{"compound": "Ni2Cd2OF6", "space_group": "Fd-3m, no. 227", "method": "r2SCAN", "net moment per formula unit [μB]": 0.00}
{"compound": "Li2CoGeO4", "space_group": "Pmn21", "method": "r2SCAN+U", "M_tot [μB per formula unit]": 0.00}
{"compound": "FrAc2SbTe2", "space_group": "P63/mmc", "method": "r2SCAN+D4", "total spin moment per formula unit [μB]": 0.00}
{"compound": "AgGaTe2", "space_group": "I-42d", "method": "r2SCANh", "M_tot [μB per formula unit]": 0.00}
{"compound": "VAu4", "space_group": "I4/m", "method": "PBEsol", "remark": "other calculations of this phase find no net moment", "magnetic moment per formula unit [μB]": 1.80}
{"compound": "SnTaCo2", "space_group": "I4/mmm, no. 139", "method": "PBE", "net moment [μB/formula unit]": 1.43}
{"compound": "LaCa7", "space_group": "Im-3m, no. 229", "method": "r2SCAN", "net magnetic moment [μB per formula unit]": 0.00}
{"compound": "Sc6GeSe5", "space_group": "C2/m, no. 12", "method": "r2SCAN", "total spin moment [μB per formula unit]": 0.00}
{"compound": "TaV2Se2S4", "space_group": "P3m1", "method": "r2SCAN+rVV10", "net magnetic moment [μB/formula unit]": 0.77}
{"compound": "Nb12TlTe16", "space_group": "Cm, no. 8", "method": "r2SCAN+rVV10", "magnetic moment [μB per formula unit]": 0.00}
{"compound": "CuCaSrO2I2", "space_group": "P4nc, no. 104", "method": "r2SCAN+U+rVV10", "net moment per formula unit [μB]": 0.00}
{"compound": "Hg3GeF6", "space_group": "P2/m", "method": "rev-vdW-DF2", "magnetic moment per formula unit [μB]": 0.00}
{"compound": "Co12Nb2P7", "space_group": "P-6, no. 174", "method": "r2SCAN", "total spin moment per formula unit [μB]": 9.79}
{"compound": "PbRb8Br7", "space_group": "P-43m, no. 215", "method": "r2SCAN+rVV10", "net moment [μB/formula unit]": 0.00}
{"compound": "CoPt4Zn", "space_group": "P4/mmm", "method": "vdW-DF2", "total spin moment [μB/formula unit]": 2.57}
{"compound": "In3ZnPd4", "space_group": "P4/mmm, no. 123", "method": "r2SCAN", "magnetic moment [μB/formula unit]": 0.00}